Computed values

formula; symmetry; system; functional; result
PtSi15O32; No. 12; -; DFT-PBEsol; calculated band-gap energy 3.0 eV
ScHfRhCu; No. 216; -; DFT (r2SCAN); atomic volume 17 Å3/atom
AgBr(100) on top of NaBr(100); -; -; r2SCAN+rVV10 with HSE06 band edges; "valence-band edge of AgBr above that of NaBr 1.62 eV; conduction-band edge of AgBr above that of NaBr -1.78 eV"
C6H7ClO4S; P212121; -; r2SCAN+rVV10; "convex hull distance ΔE_hull 290 meV per atom; cohesive energy of the solid 4.54 eV per atom; volumetric mass density 1.82 g/cc"
RbSrSbCl6; No. 149; -; hybrid DFT (HSE06); calculated band-gap energy 4.4 eV
Hf2SnS5Se; Cm; sheet, 1 layer; HSE06+D3(BJ); valence band maximum below the vacuum level 6.9 eV
hafnium monoboride (HfB); No. 63; -; DFT (r2SCAN); "reflectance trough wavelength 420 nm; reflectance at the dip minimum 33 %"
CaWO4(112) on top of ε-GaSe(0001); -; -; r2SCAN+rVV10 with HSE06 band edges; "valence-band edge of CaWO4 above that of GaSe -3.13 eV; conduction-band edge of CaWO4 above that of GaSe 0.67 eV"
V4C3O; No. 65; -; hybrid DFT (HSE06); density of states within about 0.2 eV of the Fermi energy 0.273 states/eV per atom
zinc phosphorus triselenide (Zn2P2Se6); No. 148; conduction-band electrons; r2SCAN + spin-orbit coupling; "peak τ-scaled power factor σS²/τ at 300 K under the constraint abs(S) ≥ 100 μV K⁻¹ 2.5 ×10¹⁰ W/(m K² s); peak τ-scaled power factor σS²/τ at 600 K under the constraint abs(S) ≥ 100 μV K⁻¹ 30 ×10¹⁰ W/(m K² s)"
Cs2Al2P2S; C2/m; +2% biaxial strain in the (001) plane; HSE12s+SOC; atomic volume 29 Å3/atom
C20H14ClNO2; No. 2; -; r2SCAN+rVV10; "Cl NQCC (absolute value) 69.2 MHz; maximum chlorine nuclear quadrupole resonance (NQR) frequency 34.7 MHz"